Calculated properties

According to SevenNet-0 (machine-learned potential), Zr2NiGe (zirconium nickel germanide) [P2_1/m, monoclinic] (remark: doubtful: it relaxed to a cell whose proportions differ from the given one's by over 8%) has a unit cell volume (Z = 2) of 144.9 Å³ and a volume per atom of 18.11 Å³.

According to r2SCAN, Ga4GeSiTe2 [I-4, tetragonal] has a unit cell volume of 418.6 Å³ and a number of formula units Z of 2.

At the PBE+U level, NdMn4Cu3O12 (neodymium manganese copper oxide) [Im-3, cubic] shows a unit cell volume of 414.8 Å³, a number of atoms in the cell of 40 and a volume per atom of 10.37 Å³.

According to r2SCAN+rVV10, MgMn2Rh2P4 (magnesium manganese rhodium phosphide) [P2_1/m, monoclinic] has a unit cell volume of 260.3 Å³, a number of formula units Z of 2 and a volume per atom of 14.46 Å³.

At the WC level, half-Heusler TiPtGe [F-43m, cubic] shows a unit cell volume of 208.5 Å³ and a number of formula units Z of 4.

According to r2SCAN, InGaAs2 [I-42d] has a unit cell volume of 407.3 Å³, a number of formula units Z of 4 and a volume per atom of 25.45 Å³.

At the PBE+D3(BJ) level, Mo2VWS8 (molybdenum vanadium tungsten sulfide) [P-6m2, hexagonal] shows a unit cell volume of 205.3 Å³, a number of atoms in the cell of 12 and a volume per atom of 17.11 Å³.

According to PBE, TaNbTe8 [P422] has a unit cell volume of 311.7 Å³, a number of formula units Z of 1 and a volume per atom of 31.17 Å³.

According to LDA, BaSrNb2O6 (barium strontium niobium oxide) [Fm-3m, cubic] has a unit cell volume of 513.7 Å³ and a number of atoms in the cell of 40.

According to BLYP, AuCu3-type LaPd3 has a unit cell volume (Z = 1) of 81.24 Å³.

At the r2SCAN level, NiNbO4 (nickel niobium oxide) [C2/m, monoclinic] shows a unit cell volume of 286.2 Å³ and a number of formula units Z of 4.

At the r2SCAN+D3(BJ) level, YVOSe2 [C2/m, monoclinic] shows a unit cell volume (20 atoms) of 353.8 Å³.

According to PBEsol, Ti3VO8 [Immm] has a unit cell volume (Z = 2) of 245.7 Å³.

At the r2SCAN level, CsBaHgBi [F-43m] shows a unit cell volume of 666.3 Å³ and a number of atoms in the cell of 16.

According to MACE-MPA-0 (machine-learned potential), Zr2CSn MAX phase has a unit cell volume of 143.5 Å³ and a number of atoms in the cell of 8.

According to r2SCAN, AcCdAsO [P4/nmm, tetragonal] has a unit cell volume (Z = 2) of 177.6 Å³.